First-principles data

Compound; Space group; System; Theory; Remark; Result
weissbergite (thallium antimony disulfide); -; -; r2SCAN+rVV10; without LO-TO splitting; highest zone-center phonon 336 cm⁻¹
cubic Ni₆GaGe; Fm3̄m, cubic; -; DFT-r2SCAN; -; "field gradient Vzz (Ni) -3.15 ×10²¹ V/m²; field gradient's asymmetry (Ni) 0.59; quadrupole coupling size (Ni) 12.3 MHz; highest NQR line (Ni) 6.51 MHz; field gradient Vzz (Ga) 0.00 ×10²¹ V/m²; field gradient Vzz (Ge) 0.00 ×10²¹ V/m²"
tetragonal Be₂Am₂SiO₇; P4̄2₁m, tetragonal; -; DFT-r2SCAN; -; magnetic moment 0.00 μB per atom
Nb3AlC2; P63/mmc; -; linear response in r2SCAN; -; electron-phonon coupling λ in r2SCAN 0.40
monoclinic AgAm₂Cl₈; C2/m, monoclinic; -; r2SCAN+rVV10; -; "site moments (Ag) -0.31 μB; site moments (Am) 5.73 μB"
trigonal FeAu₂In₂; P3̄m1, trigonal; -; DFT-r2SCAN; -; formation energy -0.05 eV per atom
orthorhombic TiSn₇O₁₆; Immm, orthorhombic; (010) face, terminated by 4 O over TiSn₇O₈; DFT-r2SCAN; -; outer atoms move out from slab middle (O) 0.02 Å
rhombohedral RbCeTe₂; R3̄m, rhombohedral; -; DFT-PBEsol; -; largest spin moment on one atom 0.973 μB
chalcopyrite silver indium ditelluride; -; (100) in-plane biaxial strain of -0.8%; DFT-PBEsol; -; lowest optical phonon at the zone centre (negative if imaginary) 29.52 cm⁻¹
amorphous C50Si50 at 2.617 g/cm³; -; -; r2SCAN with HSE06's shift; "a learned potential made the glass; this method failed a lab check: refractive index"; refractive index at 633 nm 2.857
rhombohedral B₂NP; R3m, rhombohedral; -; GFN1-xTB (tight binding); without LO-TO splitting; highest zone-center phonon 1011 cm⁻¹
rhombohedral Au₃AsS₃; R3c, rhombohedral; -; DFT-r2SCAN; -; highest polar longitudinal frequency 371 cm-1
amorphous As19Ge6Se75; -; -; r2SCAN with HSE06's shift; a learned potential made the glass; refractive index at 1550 nm 2.672
Pm3̄m HoHg (111)/P3₁21 Se (101̄0) stack; -; -; r2SCAN+rVV10; this method failed a lab check: work of separation; work of separation 4.05 J/m²
Au2GaBr6; C2/c; -; r2SCAN+rVV10; -; band centre from the Fermi level (filled shells, Br 4p) -3.37 eV
orthorhombic GaB₄As₄Sb; Imm2, orthorhombic; -; DFT-PBEsol; -; lowest optical phonon at the zone centre (negative if imaginary) 76.91 cm⁻¹